DFT results

- Na3Sn4S8 (P2/m), start: r²SCAN: G0W0 from r²SCAN G0W0 quasiparticle weight at the Fermi level (r2SCAN starting point) 0.624, G0W0 band narrowing at the Fermi level (r2SCAN starting point) -11 %, G0W0 occupied bandwidth (r2SCAN starting point) 1.50 eV